Computed values

We ran r²SCAN+rVV10 on Re$_3$Cs$_3$S$_4$I$_4$ (space group Fm$\bar{3}$m) (temp. 300 K) and found that its lattice heat conductivity is 0.26 W/mK, its k$_L$ (no isotope scattering) is 0.26 W/mK, its κ$_{lat}$ (grain size 100 nm) is 0.23 W/mK, its lattice thermal diffusivity is 0.23 mm²/s, its heat capacity at constant volume (C$_v$) is 1.10 MJ/(m³ K) and its heat-capacity-weighted anharmonic phonon linewidth as a percentage of frequency is 3.6.
We ran r²SCAN+U on W$_2$VAlO$_8$ (space group P2/c) (temp. 600 K) and found that its a-axis lattice thermal conductivity is 6.0 W/mK, its b-axis lattice thermal conductivity is 4.7 W/mK and its lattice thermal conductivity along the c axis is 5.1 W/mK.
We ran r²SCAN on KCuHfSe2S (space group Cmcm) (at 300 K) and found that its a-axis lattice thermal conductivity is 3.2 W/mK, its b-axis lattice thermal conductivity is 0.62 W/mK and its lattice thermal conductivity along the c axis is 3.0 W/mK.
We ran r²SCAN on AgCu2PS4 (space group I-42m) (at 300 K) and found that its a-axis lattice thermal conductivity is 1.1 W/mK, its b-axis lattice thermal conductivity is 1.1 W/mK and its lattice thermal conductivity along the c axis is 0.92 W/mK.
We ran r²SCAN+rVV10 on r-BS (space group R$\bar{3}$m) (temp. 300 K) and found that its lattice heat conductivity is 150 W/mK, its k$_L$ (no isotope scattering) is 170 W/mK, its κ$_{lat}$ (grain size 100 nm) is 50 W/mK, its lattice thermal diffusivity is 80 mm²/s, its heat capacity at constant volume (C$_v$) is 1.91 MJ/(m³ K) and its heat-capacity-weighted anharmonic phonon linewidth as a percentage of frequency is 0.25.
We ran r²SCAN on HgAl2S4 (space group I-4) (at 600 K) and found that its lattice heat conductivity is 1.2 W/mK, its k$_L$ (no isotope scattering) is 1.2 W/mK, its κ$_{lat}$ (grain size 100 nm) is 0.93 W/mK, its lattice thermal diffusivity is 0.68 mm²/s, its heat capacity at constant volume (C$_v$) is 1.75 MJ/(m³ K) and its heat-capacity-weighted anharmonic phonon linewidth as a percentage of frequency is 5.1.
We ran r²SCAN+U on MnNb2O6 (space group Pbcn) (at 300 K) and found that its a-axis lattice thermal conductivity is 4.3 W/mK, its b-axis lattice thermal conductivity is 4.5 W/mK and its lattice thermal conductivity along the c axis is 7.2 W/mK.
When CrScSr$_3$O$_6$ (space group R$\bar{3}$c) (temp. 600 K) is calculated with r²SCAN+U, the lattice heat conductivity is 4.2 W/mK, the k$_L$ (no isotope scattering) is 4.2 W/mK, the κ$_{lat}$ (grain size 100 nm) is 3.6 W/mK, the lattice thermal diffusivity is 1.4 mm²/s, the heat capacity at constant volume (C$_v$) is 2.91 MJ/(m³ K) and the heat-capacity-weighted anharmonic phonon linewidth as a percentage of frequency is 3.4.
When Mn$_3$Sr$_2$O$_8$ (space group C2/m) (temp. 300 K) is calculated with r²SCAN+U, the a-axis lattice thermal conductivity is 10 W/mK, the b-axis lattice thermal conductivity is 11 W/mK and the lattice thermal conductivity along the c axis is 14 W/mK.
We ran r²SCAN on ordered In$_{0.5}$Ga$_{0.5}$O (space group R$\bar{3}$m) (temp. 600 K) (remark: metallic, and in good metals electrons carry most of the heat; the lattice part leaves out scattering by electrons, so may be too high) and found that its a-axis lattice thermal conductivity is 9.5 W/mK, its b-axis lattice thermal conductivity is 9.5 W/mK and its lattice thermal conductivity along the c axis is 5.6 W/mK.
We ran r²SCAN on cubic SrF$_2$ (temp. 300 K) and found that its lattice heat conductivity is 10 W/mK, its k$_L$ (no isotope scattering) is 10 W/mK, its κ$_{lat}$ (grain size 100 nm) is 6.8 W/mK, its lattice thermal diffusivity is 4.3 mm²/s, its heat capacity at constant volume (C$_v$) is 2.32 MJ/(m³ K) and its heat-capacity-weighted anharmonic phonon linewidth as a percentage of frequency is 2.3. When SrF2 (Fm-3m) is measured, the thermal conductivity is 8.3 W/(m K) (cubic, single crystal, 300 K).
When Sr3MgGe2 (space group Ibam) (at 300 K) is calculated with r²SCAN, the a-axis lattice thermal conductivity is 1.6 W/mK, the b-axis lattice thermal conductivity is 1.6 W/mK and the lattice thermal conductivity along the c axis is 1.6 W/mK.